DFT results

Ru₂Si (I4/mmm, No. 139)
functional: HSE06
computed bandgap energy: 0.0 eV